| Formula | Symmetry | Theory | Result |
|---|---|---|---|
| CsMnPaSe3 | Cmcm | r2SCAN+rVV10 | convex hull distance ΔE_hull 6 meV atom⁻¹; cohesion energy 4.61 eV/atom; D(E_F) 0.13 per eV per atom; γ_band 1.86 mJ/(mol K²); ρ 6.03 g/cm^3; formation energy per atom including spin-orbit coupling -1.410 eV/atom |
| AmAgZnP2 | P3m1 | r²SCAN | convex hull distance ΔE_hull 28 meV atom⁻¹; cohesion energy 3.35 eV/atom; D(E_F) 0.48 per eV per atom; γ_band 5.65 mJ/(mol K²); ρ 8.05 g/cm^3; formation energy per atom including spin-orbit coupling -0.687 eV/atom |
| Pd2NiAl | Fmmm | r²SCAN | convex hull distance ΔE_hull 81 meV atom⁻¹; cohesion energy 4.65 eV/atom; D(E_F) 0.51 per eV per atom; γ_band 4.84 mJ/(mol K²); ρ 9.29 g/cm^3 |
| Sr2IrInN | P4/mmm | r²SCAN | convex hull distance ΔE_hull 84 meV atom⁻¹; cohesion energy 4.16 eV/atom; D(E_F) 0.59 per eV per atom; γ_band 7.00 mJ/(mol K²); ρ 7.02 g/cm^3; formation energy per atom including spin-orbit coupling -0.575 eV/atom |
| Np2AsH2Se | P-3m1 | r²SCAN | convex hull distance ΔE_hull 0.0 meV atom⁻¹; cohesion energy 4.34 eV/atom; D(E_F) 0.62 per eV per atom; γ_band 8.70 mJ/(mol K²); ρ 10.02 g/cm^3; formation energy per atom including spin-orbit coupling -1.177 eV/atom |
| HfCo6Ga5 | Cmmm | r²SCAN | convex hull distance ΔE_hull 22 meV atom⁻¹; cohesion energy 4.33 eV/atom; D(E_F) 0.28 per eV per atom; γ_band 7.9 mJ/(mol K²); ρ 9.87 g/cm^3; formation energy per atom including spin-orbit coupling -0.259 eV/atom |
| Sr2RhPt3 | R-3m | r²SCAN | convex hull distance ΔE_hull 0.0 meV atom⁻¹; cohesion energy 5.17 eV/atom; D(E_F) 0.33 per eV per atom; γ_band 4.62 mJ/(mol K²); ρ 12.19 g/cm^3; formation energy per atom including spin-orbit coupling -0.797 eV/atom |
| Ba3Ag11 | Immm | r²SCAN | convex hull distance ΔE_hull 21 meV atom⁻¹; cohesion energy 2.87 eV/atom; D(E_F) 0.31 per eV per atom; γ_band 10.4 mJ/(mol K²); ρ 7.80 g/cm^3 |
| Mn5Ge3B | P63/mcm | r²SCAN | convex hull distance ΔE_hull 60 meV atom⁻¹; cohesion energy 3.96 eV/atom; D(E_F) 0.34 per eV per atom; γ_band 7.11 mJ/(mol K²); ρ 7.49 g/cm^3 |
| K2TlCdBr6 | P21/c | r2SCAN+rVV10 | convex hull distance ΔE_hull 49 meV atom⁻¹; cohesion energy 2.73 eV/atom; D(E_F) 0.38 per eV per atom; γ_band 8.9 mJ/(mol K²); ρ 4.53 g/cm^3; formation energy per atom including spin-orbit coupling -1.276 eV/atom |
| HfPd2Ag | P4/mmm | r²SCAN | convex hull distance ΔE_hull 63 meV atom⁻¹; cohesion energy 4.92 eV/atom; D(E_F) 0.31 per eV per atom; γ_band 2.92 mJ/(mol K²); ρ 12.29 g/cm^3; formation energy per atom including spin-orbit coupling -0.568 eV/atom |
| Ba2Ga3Si2 | C2/m | r²SCAN | convex hull distance ΔE_hull 102 meV atom⁻¹; cohesion energy 3.55 eV/atom; D(E_F) 0.42 per eV per atom; γ_band 6.93 mJ/(mol K²); ρ 4.98 g/cm^3 |